Calculated properties

Fm-3m LiBr(110) on Fd-3m Si(110), fit 3 by r²SCAN+rVV10 → work of separation 0.752 J/m², shortest distance across 2.55 Å, interface dipole -1.34 eV
orthorhombic TiGe2(010)/cubic ScPt3(111) interface, lattice match 2 by r²SCAN+rVV10 → work of separation 3.20 J/m², shortest distance across 2.38 Å, contact potential -0.240 eV
tetragonal Ba2Nb5O9(001)/fcc Cu(111) interface, lattice match 4 by r²SCAN+rVV10 → work of separation 1.44 J/m², shortest distance across 3.18 Å, contact potential -2.67 eV
P42/nmc HgI2(001) on Pnma CaSc2O4(001) by r²SCAN+rVV10 → work of separation 0.350 J/m², shortest distance across 2.59 Å, interface dipole 0.0571 eV
Pnma Sb2Se3(100) on P21/c TaON(111) by r²SCAN+rVV10 → work of separation 0.435 J/m², shortest distance across 2.35 Å, interface dipole -0.443 eV
Ir(111)/Fe2P-type Pd2Si(0001) stack by r²SCAN+rVV10 → work of separation 3.65 J/m², work of adhesion (at most twice the metal's surface energy) 3.65 J/m², contact angle 75 degrees, spacing 1.71 Å
Rh(001)/rock salt-type TiN(110) stack by r²SCAN+rVV10 → work of separation 4.03 J/m², work of adhesion (at most twice the metal's surface energy) 4.03 J/m², contact angle 72 degrees, spacing 1.97 Å
Fm-3m Ni(100) on P213 RhSi(100) by r²SCAN+rVV10 → work of separation 4.45 J/m², shortest distance across 2.25 Å, contact potential 0.59 eV
rhombohedral BaGeF6(11-20)/cubic AlSb(100) interface by r²SCAN+rVV10 → work of separation 0.31 J/m², shortest distance across 2.00 Å, interface dipole -1.47 eV
orthorhombic SrH2(011)/cubic PbS(100) interface by r²SCAN+rVV10 → work of separation 0.63 J/m², shortest distance across 2.27 Å, interface dipole -0.64 eV
P-4m2 Si3Ge(110) [diamond structure (100)] on I-42d ZnSiAs2(100), fit 3 by r²SCAN+rVV10 → work of separation 2.85 J/m², shortest distance across 2.32 Å
hexagonal PdTe(10-11)/fcc Cu(111) interface, lattice match 2 by r²SCAN+rVV10 → work of separation 1.85 J/m², shortest distance across 2.48 Å, contact potential -0.162 eV
α-Cr2O3(0001)/hexagonal BN(0001) interface by r²SCAN+rVV10 → work of separation 0.404 J/m², shortest distance across 2.66 Å, interface dipole 0.627 eV
cubic TaC(100)/D8m V5Si3(100) interface by r²SCAN+rVV10 → work of separation 3.12 J/m², shortest distance across 2.00 Å, contact potential -0.0728 eV
Pnnm CaCl2(110) on P21/c As2Se3(010), fit 2 by r²SCAN+rVV10 → work of separation 0.193 J/m², shortest distance across 3.39 Å, interface dipole 0.411 eV
tetragonal Bi2O2Se(103)/trigonal CaMg2Sb2(0001) interface by r²SCAN+rVV10 → work of separation 0.922 J/m², shortest distance across 1.97 Å, interface dipole 0.321 eV
P212121 BaSiO3(001) on P42/mnm TiO2(110), fit 2 by r²SCAN+rVV10 → work of separation 0.836 J/m², shortest distance across 1.90 Å, interface dipole -2.47 eV
cubic FeRh(100)/rutile CoF2(110) interface by r²SCAN+rVV10 (remark: this method failed a lab check: work of separation) → work of separation 1.63 J/m²
Bi(0001)/anti-anatase-type Mo2N(101) stack by r²SCAN+rVV10 → work of separation 1.37 J/m², contact angle 0 degrees, spacing 1.75 Å
orthorhombic ScAlN2(010) [wurtzite (10-10)]/cubic Ge(110) interface, lattice match 2 by r²SCAN+rVV10 → work of separation 1.66 J/m², shortest distance across 1.93 Å, interface dipole -1.78 eV